rhombohedral ZrNbC2 [#166] | r2SCAN meta-GGA | product of resistivity and electron mean free path along the least favourable axis: 11.5 ×10⁻¹⁶ Ω m²
rhombohedral La2Ni5Cu12 [#166] | r2SCAN meta-GGA | product of resistivity and electron mean free path along the least favourable axis: 21.2 ×10⁻¹⁶ Ω m² | current spin polarization: 23 %
orthorhombic ZrPdAu2 [#59] | r2SCAN meta-GGA | product of resistivity and electron mean free path along the least favourable axis: 25.0 ×10⁻¹⁶ Ω m²
monoclinic Ti4Rh3Pt2 [#12] | r2SCAN meta-GGA | product of resistivity and electron mean free path along the least favourable axis: 33.1 ×10⁻¹⁶ Ω m²
Gd2Mn3Cu9P7 [P-6] | r2SCAN meta-GGA | product of resistivity and electron mean free path along the least favourable axis: 192 ×10⁻¹⁶ Ω m² | current spin polarization: 21 %
tetragonal Ba2ZnIn4Ga3 [#115] | r2SCAN meta-GGA | product of resistivity and electron mean free path along the least favourable axis: 47.2 ×10⁻¹⁶ Ω m²
La2NiZn3Ga4 [P-4m2] | r2SCAN meta-GGA | product of resistivity and electron mean free path along the least favourable axis: 21.9 ×10⁻¹⁶ Ω m²
orthorhombic Pd4Ga [#43] | r2SCAN meta-GGA | product of resistivity and electron mean free path along the least favourable axis: 15.7 ×10⁻¹⁶ Ω m²
Ti3Cu4Si4 [Immm] | r2SCAN meta-GGA | product of resistivity and electron mean free path along the least favourable axis: 28.5 ×10⁻¹⁶ Ω m² | current spin polarization: -11 %
Sc2Fe3Ga [R-3m] | r2SCAN meta-GGA | product of resistivity and electron mean free path along the least favourable axis: 25.4 ×10⁻¹⁶ Ω m²
ZrNiAl-type LaPdSn | r2SCAN meta-GGA | product of resistivity and electron mean free path along the least favourable axis: 75.5 ×10⁻¹⁶ Ω m²
monoclinic Sc2AgSn3 [#15] | r2SCAN meta-GGA | product of resistivity and electron mean free path along the least favourable axis: 30.2 ×10⁻¹⁶ Ω m²
SrAg2 [Imma] | r2SCAN meta-GGA | product of resistivity and electron mean free path along the least favourable axis: 23.2 ×10⁻¹⁶ Ω m²
Ca2IrGa3 [P63/mmc] | r2SCAN meta-GGA | product of resistivity and electron mean free path along the least favourable axis: 21.7 ×10⁻¹⁶ Ω m²
Sr2Sc2Bi2S [I4/mmm] | r2SCAN+rVV10 | product of resistivity and electron mean free path along the least favourable axis: 68.0 ×10⁻¹⁶ Ω m² | current spin polarization: 32 %
Sr5Pd2Ge [I4/mcm] | r2SCAN meta-GGA | product of resistivity and electron mean free path along the least favourable axis: 40.9 ×10⁻¹⁶ Ω m² | current spin polarization: -10 %
orthorhombic Ca2Au3P [#25] | r2SCAN meta-GGA | product of resistivity and electron mean free path along the least favourable axis: 23.3 ×10⁻¹⁶ Ω m²
monoclinic La5Pd5Au2 [#12] | r2SCAN meta-GGA | product of resistivity and electron mean free path along the least favourable axis: 31.3 ×10⁻¹⁶ Ω m²
tetragonal NiPtCu6 [#123] | r2SCAN meta-GGA | product of resistivity and electron mean free path along the least favourable axis: 9.02 ×10⁻¹⁶ Ω m²
orthorhombic La2AuZnGe2 [#25] | r2SCAN meta-GGA | product of resistivity and electron mean free path along the least favourable axis: 40.4 ×10⁻¹⁶ Ω m² | current spin polarization: 26 %
Ti4GaSb [P4/mcc] | r2SCAN meta-GGA | product of resistivity and electron mean free path along the least favourable axis: 26.1 ×10⁻¹⁶ Ω m²
tetragonal Sc2CoIr [#123] | r2SCAN meta-GGA | product of resistivity and electron mean free path along the least favourable axis: 24.5 ×10⁻¹⁶ Ω m² | current spin polarization: 12 %
La2MgN [Imma] | r2SCAN+rVV10 | product of resistivity and electron mean free path along the least favourable axis: 29.6 ×10⁻¹⁶ Ω m² | current spin polarization: 0.0 %
tetragonal YRh3As [#107] | r2SCAN meta-GGA | product of resistivity and electron mean free path along the least favourable axis: 18.7 ×10⁻¹⁶ Ω m²